crystal  space group  case  functional  remark  result
V3Cr3B8  Pmm2  -  r²SCAN  -  elastic constant (C11) 636 GPa; elastic constant (C12) 130 GPa; elastic constant (C13) 112 GPa; elastic constant (C22) 464 GPa; elastic constant (C23) 137 GPa; elastic constant (C33) 631 GPa
Pd₅PbP  P4/mmm  -  r²SCAN  -  states at Fermi level with spin-orbit coupling 0.39 per eV per atom
Cs₂NaFeBr₆  Fm3̄m  -  PET-OMat-S (machine-learned potential)  not the ground state  shear modulus (Hill average) 7.70 GPa; Young's modulus (Hill average) 20.23 GPa; elastic constant C11 28.94 GPa; elastic constant C12 12.73 GPa; elastic constant C44 7.44 GPa; Poisson's ratio (Hill average) 0.314
FePt₂  C2/m  -  r²SCAN  -  magnetisation 1.08 T; spin polarisation at Fermi level -41 %
Ta₄Nb₂C₅  R3̄m  -  r²SCAN  -  spin polarisation of the current, negative for the minority spin 0.00 %; lowest plasma frequency of any direction 3.06 eV; highest plasma frequency of any direction 4.76 eV; resistivity times mean free path 16.5 10⁻¹⁶ Ω m²; resistivity times mean free path, along the best axis 13.4 10⁻¹⁶ Ω m²; resistivity times mean free path, along the worst axis 30.1 10⁻¹⁶ Ω m²
CoCuPt₈  Cmmm  -  EAM (force field)  -  volume 14 Å³ per atom
Ni₃TeO₆  R3  -  r²SCAN+U  -  hole mass (in the ab plane) 5.0 m_e; hole mass (along c) 15 m_e
Ti3S  P42/n  -  r²SCAN  metallic, and in good metals electrons carry most of the heat  bulk over shear modulus 1.90; longitudinal sound speed 7.20 km/s; transverse sound speed 4.00 km/s; mean sound speed 4.46 km/s; Debye temperature 539 K; minimum lattice thermal conductivity 1.4 W/(m K)
VFeSb (101̄0) surface  P6₃/mmc  11.3 Å thin film  r²SCAN+rVV10  -  computed band gap 0.0 eV
SrNiSn₃  Cmmm  -  r²SCAN  -  interband ε2 (3 eV) 13; interband ε2 (5 eV) 6.4
HfCrZn4  F-43m  -  r²SCAN  -  field gradient Vzz (Hf) 0.00 ×10²¹ V/m²; field gradient Vzz (Cr) 0.00 ×10²¹ V/m²; field gradient Vzz (Zn) 1.36 ×10²¹ V/m²; field gradient's asymmetry (Zn) 0.00; quadrupole coupling size (Zn) 4.02 MHz; highest NQR line (Zn) 1.20 MHz
CdSnSb2  I-42d  -  LDA  -  volume 33 Å³ per atom